DFT results

When HfSnO4 (I-4m2) is calculated with PET-OMAD-S (machine-learned potential), the unit-cell volume (Z = 2) is 166.3 Å³.
We ran r2SCAN+rVV10 on GaAlBi2 (I-42d) and found that its unit cell volume is 507.8 Å³, its number of formula units Z is 4 and its volume per atom is 31.74 Å³.
When Cs2HfF4I2 (I4/mmm) is calculated with PET-MAD-S 1.6 (machine-learned potential), the conventional cell volume (18 atoms) is 607.0 Å³ and the volume per atom is 33.72 Å³.
We ran PET-OMat-S (machine-learned potential) on ScNbCo2 (P4/mmm) and found that its unit cell volume is 60.84 Å³ and its number of formula units Z is 1.
When Al2GeTe (I-42d) is calculated with PET-MAD-S 1.6 (machine-learned potential), the unit-cell volume (16 atoms) is 424.0 Å³ and the volume per atom is 26.50 Å³.
When InSn3Bi (P21/m) is calculated with r2SCAN+rVV10, the unit cell volume is 288.1 Å³ and the number of atoms in the cell is 10.
When InGaAlP3 (Cm) is calculated with DFT-LDA, the volume of the conventional unit cell (Z = 2) is 256.7 Å³.
When Pt3Cd2Cu (P-3m1) is calculated with HSEsol, the unit cell volume (6 atoms) is 92.89 Å³ and the volume per atom is 15.48 Å³.
When NbSn2S2Se4 (P3m1) is calculated with SCAN+rVV10, the volume of the unit cell is 215.8 Å³ and the number of formula units Z is 1.
We ran MACE-MPA-0 (machine-learned potential) on T-lanthanum copper oxide (I4/mmm) and found that its volume of the conventional unit cell (Z = 2) is 191.3 Å³.
When In4TeSe2S (P3m1) is calculated with PBEsol+D3, the unit cell volume is 234.8 Å³ and the number of formula units Z is 1.
When LuSc3O6 (R3) is calculated with r2SCAN+D3(BJ)-ATM, the unit cell volume (hexagonal axes, Z = 3) is 361.1 Å³ and the volume per atom is 12.04 Å³.
When CuAl (Pm-3m) is calculated with rSCAN, the unit cell volume (Z = 1) is 25.99 Å³ and the volume per atom is 12.99 Å³.
We ran PET-OMat-S (machine-learned potential) on HfTiW2Si4 (Pm) and found that its volume of the unit cell is 120.3 Å³ and its number of formula units Z is 1.
When cobalt(II) niobate (Pbcn) is calculated with PBE+U, the unit cell volume is 421.9 Å³ and the number of formula units Z is 4.
When PtO2F (C2221) is calculated with HSE (remark: doubtful: it relaxed to a cell whose proportions differ from the given one's by over 8%), the volume of the unit cell is 281.1 Å³ and the number of formula units Z is 4.
We ran r2SCAN+rVV10 on CsNiI3 (P63/mmc) and found that its unit cell volume (10 atoms) is 365.8 Å³ and its volume per atom is 36.58 Å³.
We ran r²SCAN on zinc silicofluoride (R-3) and found that its unit-cell volume (hexagonal axes) is 264.7 Å³ and its number of atoms in the cell is 24.
When ScIn3Bi2O4 (Amm2) is calculated with r²SCAN, the unit cell volume is 376.9 Å³ and the number of formula units Z is 2.
When CsHg3Cl6 (I4/mmm) is calculated with r2SCAN+rVV10, the unit cell volume is 1147 Å³ and the number of formula units Z is 4.
When Ga3Al3As5P (Cm) is calculated with SevenNet-l3i5 (machine-learned potential), the unit-cell volume (24 atoms) is 555.4 Å³.
We ran r2SCAN+D3(BJ)-ATM+SOC on Ta3W5 (Im-3m) and found that its unit cell volume (Z = 2) is 262.7 Å³.
We ran GGA-PBE on TaTiO4 (P21/c) and found that its unit cell volume (Z = 2) is 126.8 Å³ and its volume per atom is 10.57 Å³.
When ordered MgTe0.5Se0.5 (P4/mmm) is calculated with HSE, the cell volume (4 atoms) is 93.10 Å³.
We ran DFT-LDA on In2AlAs3 (P3m1) and found that its unit-cell volume (Z = 1) is 153.3 Å³.
When BaMgInGa2 (F222) is calculated with PET-OMat-S (machine-learned potential), the unit-cell volume (Z = 12) is 1572 Å³.
We ran HSE on MgCdHg2S4 (I-42m) and found that its volume of the unit cell is 400.4 Å³ and its number of formula units Z is 2.
When SrGa2Br6 (R3) is calculated with r2SCAN+rVV10, the unit cell volume (hexagonal axes, 27 atoms) is 904.2 Å³.
We ran rVV10 on BiGaSe3 (R3m) and found that its cell volume (hexagonal axes) is 395.0 Å³, its number of atoms in the cell is 15 and its volume per atom is 26.33 Å³.
We ran r2SCAN+SOC on ZrVRu2 (P4/mmm) and found that its volume of the conventional unit cell (Z = 1) is 61.34 Å³.
We ran GGA-PBE on Al2PSb (R3m) and found that its volume of the unit cell (hexagonal axes) is 304.8 Å³ and its number of formula units Z is 3.
When strontium metatantalate (C2/m) is calculated with DFT-LDA, the unit-cell volume is 256.2 Å³ and the number of formula units Z is 2.